At the r2SCAN+rVV10 level, Cd1 Cs3 I4 N1 O3 (space group Pnma, No. 62) shows a nearest neighbours (N–O) of 1.25 Å, a nearest neighbours (Cd–I) of 2.78 Å and a nearest neighbours (Cs–O) of 2.99 Å.
At the r2SCAN+rVV10 level, C10H11BrClNO3 (space group P21, No. 4) shows a nearest neighbours (C–Br) of 1.90 Å.
At the DFT-r2SCAN level, I1 O8 Rb3 Sr3 (space group R-3m, No. 166) shows a nearest neighbours (I–O) of 1.91 Å, a nearest neighbours (Sr–O) of 2.42 Å and a nearest neighbours (Rb–O) of 2.90 Å.
According to DFT-r2SCAN, C1 N1 Ti4 (space group P2/m, No. 10) has a nearest neighbours (Ti–N) of 2.09 Å and a nearest neighbours (Ti–C) of 2.10 Å.
According to DFT-r2SCAN, Cd1 Cs1 O9 P3 (space group Pnma, No. 62) has a nearest neighbours (P–O) of 1.47 Å, a nearest neighbours (Cd–O) of 2.24 Å and a nearest neighbours (Cs–O) of 3.13 Å.
According to DFT-r2SCAN, Ga5 Pt11 (space group P2/m, No. 10) has a nearest neighbours (Pt–Ga) of 2.53 Å and a nearest neighbours (Pt–Pt) of 2.73 Å.
According to r2SCAN+rVV10, K2 Pt1 Te2 (space group Immm, No. 71) has a nearest neighbours (Pt–Te) of 2.65 Å and a nearest neighbours (K–Te) of 3.48 Å.
At the DFT-r2SCAN level, Mo1 Nb1 O6 Rb1 (space group P3, No. 143) shows a nearest neighbours (Mo–O) of 1.81 Å, a nearest neighbours (Nb–O) of 1.87 Å and a nearest neighbours (Rb–O) of 2.89 Å.
According to DFT-r2SCAN, CaIn2ZrO6 (space group R3) has a nearest neighbours (Zr–O) of 2.08 Å, a nearest neighbours (In–O) of 2.11 Å and a nearest neighbours (Ca–O) of 2.27 Å.
According to DFT-r2SCAN, RbOH·H2O (space group P21/c, No. 14) has a nearest neighbours (O–H) of 0.97 Å and a nearest neighbours (Rb–O) of 2.92 Å.
According to DFT-r2SCAN, pyrite-type iridium oxide has a nearest neighbours (Ir–O) of 2.00 Å.
At the r2SCAN+rVV10 level, Cs2 Mn1 Te2 (space group Ibam, No. 72) shows a nearest neighbours (Mn–Te) of 2.75 Å and a nearest neighbours (Cs–Te) of 3.80 Å.
At the DFT-r2SCAN level, Bi3 Ge1 Zr5 (space group P63/mcm, No. 193) shows a nearest neighbours (Zr–Ge) of 2.74 Å, a nearest neighbours (Zr–Zr) of 2.98 Å and a nearest neighbours (Zr–Bi) of 3.05 Å.
According to DFT-r2SCAN, Al2 Fe1 Rh4 Zn1 (space group P4/mmm, No. 123) has a nearest neighbours (Fe–Rh) of 2.57 Å, a nearest neighbours (Rh–Al) of 2.57 Å and a nearest neighbours (Rh–Zn) of 2.59 Å.
At the DFT-r2SCAN level, La4 Ru1 Sb1 (space group P21/m, No. 11) shows a nearest neighbours (La–Ru) of 2.68 Å and a nearest neighbours (La–Sb) of 3.32 Å.
At the DFT-r2SCAN level, Cu1 Nb1 Zn1 (space group I4mm, No. 107) shows a nearest neighbours (Cu–Zn) of 2.52 Å and a nearest neighbours (Nb–Cu) of 2.76 Å.
According to DFT-r2SCAN, GdYRu2Si4 (space group Pm) has a nearest neighbours (Ru–Si) of 2.33 Å, a nearest neighbours (Y–Si) of 2.94 Å and a nearest neighbours (Gd–Si) of 2.95 Å.
According to DFT-r2SCAN, barium perchlorate (space group Fddd, No. 70) has a nearest neighbours (Cl–O) of 1.43 Å and a nearest neighbours (Ba–O) of 2.92 Å.
At the r2SCAN+rVV10 level, Ag1 Na3 Se6 U2 (space group C2/m, No. 12) shows a nearest neighbours (U–Se) of 2.83 Å, a nearest neighbours (Na–Se) of 2.92 Å and a nearest neighbours (Ag–Se) of 2.94 Å.
According to DFT-r2SCAN, Fe1 In2 Pd8 (space group Immm, No. 71) has a nearest neighbours (Fe–Pd) of 2.70 Å, a nearest neighbours (Pd–Pd) of 2.70 Å and a nearest neighbours (Pd–In) of 2.72 Å.
According to DFT-r2SCAN, Pt1 Si1 V6 (space group Pm-3, No. 200) has a nearest neighbours (V–V) of 2.34 Å, a nearest neighbours (V–Si) of 2.64 Å and a nearest neighbours (V–Pt) of 2.65 Å.
According to r2SCAN+U, Cs2InPuCl6 (space group P21/c) has a nearest neighbours (Pu–Cl) of 2.72 Å, a nearest neighbours (In–Cl) of 3.10 Å and a nearest neighbours (Cs–Cl) of 3.50 Å.
At the r2SCAN+U+rVV10 level, Ca1 Cl8 Fe2 Rb1 (space group C2/m, No. 12) shows a nearest neighbours (Fe–Cl) of 2.22 Å, a nearest neighbours (Ca–Cl) of 2.70 Å and a nearest neighbours (Rb–Cl) of 3.29 Å.
According to r2SCAN+rVV10, Ca1 K2 P2 Zn1 (space group Ibam, No. 72) has a nearest neighbours (Zn–P) of 2.54 Å, a nearest neighbours (Ca–P) of 2.80 Å and a nearest neighbours (K–P) of 3.16 Å.